DFT results

MgGa2GeN4 in Amm2, No. 38 by r²SCAN -> onset of strong absorption (10 per μm) 3.697 eV, reflectance at 589 nm 17.04 %, refractive index at 589 nm 2.397, extinction coefficient at 589 nm 0.132, refractive index at 193 nm 2.865, extinction coefficient at 193 nm 1.029
Ag3CuS2 in I41/a by GGA-PBEsol -> onset of strong absorption (10 per μm) 1.685 eV, reflectance at 589 nm 41.62 %, refractive index at 589 nm 4.135, extinction coefficient at 589 nm 1.402, refractive index at 193 nm 1.731, extinction coefficient at 193 nm 1.730